| Compound | Symmetry | Method | Remark | Result |
|---|---|---|---|---|
| Ti<sub>2</sub>PoS<sub>3</sub> | P-6m2 | rev-vdW-DF2 | the magnetic order is undecided | largest atomic magnetic moment 0.38 μ_B; magnetic polarization J 0.10 T; abs(P(E<sub>F</sub>)) 38 %; E(lowest non-FM order) − E(FM) 1 meV per magnetic atom |
| CoBe<sub>3</sub> | Pm-3m | r2SCAN | - | largest atomic magnetic moment 1.17 μ_B; magnetic polarization J 0.00 T; abs(P(E<sub>F</sub>)) 0.0 %; E(lowest non-FM order) − E(FM) -72 meV per magnetic atom |
| LiCr<sub>2</sub>O<sub>4</sub> | C2/c | r2SCAN+U | - | largest atomic magnetic moment 2.34 μ_B; magnetic polarization J 0.00 T; E(lowest non-FM order) − E(FM) -6.5 meV per magnetic atom |
| CoCrO4 | I-4 | r2SCAN+U | - | largest atomic magnetic moment 2.46 μ_B; magnetic polarization J 0.00 T; E(lowest non-FM order) − E(FM) -8.6 meV per magnetic atom |
| LiFeSe<sub>2</sub> | Pc | r2SCAN | - | largest atomic magnetic moment 3.48 μ_B; magnetic polarization J 0.00 T; E(lowest non-FM order) − E(FM) -250 meV per magnetic atom |
| Fe<sub>3</sub>Zn | Pm-3n | PBE | - | largest atomic magnetic moment 2.36 μ_B; magnetic polarization J 1.64 T; abs(P(E<sub>F</sub>)) 46 %; E(lowest non-FM order) − E(FM) 108 meV per magnetic atom |
| GdZnSi | P-6m2 | PBE | - | largest atomic magnetic moment 7.05 μ_B; magnetic polarization J 1.39 T; abs(P(E<sub>F</sub>)) 19 %; E(lowest non-FM order) − E(FM) 3 meV per magnetic atom |
| FeCrO<sub>3</sub> | R-3 | r2SCAN+U | - | largest atomic magnetic moment 3.90 μ_B; magnetic polarization J 0.47 T; E(lowest non-FM order) − E(FM) -143.4 meV per magnetic atom |
| Mg<sub>2</sub>NiRu<sub>3</sub>Sn<sub>2</sub> | Pn-3m | r2SCAN | - | largest atomic magnetic moment 0.26 μ_B; magnetic polarization J 0.04 T; abs(P(E<sub>F</sub>)) 4 %; E(lowest non-FM order) − E(FM) 5 meV per magnetic atom |
| UZr<sub>3</sub>N<sub>4</sub> | R-3m | r2SCAN | the magnetic order is undecided | largest atomic magnetic moment 1.57 μ_B; magnetic polarization J 0.23 T; abs(P(E<sub>F</sub>)) 13 %; E(lowest non-FM order) − E(FM) 1 meV per magnetic atom |
| LaPtAl | I4<sub>1</sub>md | r2SCAN | the magnetic order is undecided | largest atomic magnetic moment 0.04 μ_B; magnetic polarization J 0.03 T; abs(P(E<sub>F</sub>)) 11 %; E(lowest non-FM order) − E(FM) 2.3 meV per magnetic atom |
| CsFe<sub>2</sub>O<sub>3</sub>(OH) | Ama2 | PBE | - | largest atomic magnetic moment 3.12 μ_B; magnetic polarization J 0.00 T; E(lowest non-FM order) − E(FM) -681 meV per magnetic atom |